- Sm3CuO [Cmcm, #63]: DFT-r2SCAN density 8.14 g/cm³, energy above competing phases 17 meV/atom, states at Fermi level 0.68 per eV per atom
- Rb3YF6 [I4/mmm, #139]: DFT-r2SCAN density 3.25 g/cm³, energy above competing phases 113 meV/atom, cohesive energy 4.62 eV/atom
- Mo4SnGeC2 [P-6m2, #187]: DFT-r2SCAN density 8.875 g/cm³, mean distance to the nearest neighbour 2.295 Å, lattice constant a 3.175 Å, lattice constant c 12.84 Å, mean distance from the Sn site to its 12 nearest neighbours 3.062 Å
- AgCd2AlSe4 [I-42m]: DFT-HSE06 density 5.224 g/cm³, mean distance to the nearest neighbour 2.498 Å, lattice constant a 6.082 Å, lattice constant c 11.61 Å, mean distance from the Se site to its 4 nearest neighbours 2.599 Å
- TaNbC [P21/m, #11]: DFT-r2SCAN density 11.33 g/cm³, energy above competing phases 4 meV/atom, cohesive energy 7.97 eV/atom, states at Fermi level 0.24 per eV per atom
- BaY5Sb2Te4 [P4/mmm, #123]: DFT-r2SCAN density 5.85 g/cm³, energy above competing phases 90 meV/atom, cohesive energy 4.60 eV/atom, states at Fermi level 0.39 per eV per atom
- amorphous Zr77Mo23: DFT-r2SCAN (remark: a learned potential made the glass) density 7.142 g/cm³, mean coordination 12.503, mean bond length 3.140 Å, formation energy 0.130 eV/atom
- LuTe3 [P21/m, #11]: r2SCAN+D4 density 6.90 g/cm³, energy above competing phases 122 meV/atom, states at Fermi level 0.31 per eV per atom
- BiB3O6 [C2, #5]: r2SCAN+rVV10 density 5.18 g/cm³, energy above competing phases 37 meV/atom, cohesive energy 6.19 eV/atom [experimental value: density 4.896 g/cm³]
- HfTa2O7 [P212121]: r2SCAN+rVV10 density 10.82 g/cm³, energy above competing phases 7 meV/atom, cohesive energy 7.68 eV/atom
- CuNb4Te2Se6 [C2/m, #12]: r2SCAN+rVV10 density 6.76 g/cm³
- MnCo2Si2 [C2/m, #12]: DFT-r2SCAN density 6.31 g/cm³, cohesive energy 4.64 eV/atom, states at Fermi level 0.591 per eV per atom
- SnGeSe3 [C2/m, #12]: rev-vdW-DF2 density 5.09 g/cm³, energy above competing phases 43 meV/atom
- NbV3C2 [Imma]: DFT-r2SCAN density 6.30 g/cm³
- B24Co70Fe6 metallic glass: DFT-r2SCAN (remark: a learned potential made the glass) density 8.17 g/cm³
- CoNi2Pt [I-4m2, #119]: DFT-r2SCAN density 12.9 g/cm³